Simulation summary

Y7Ge (#225) | r2SCAN | total spin moment 0.84 μB per formula unit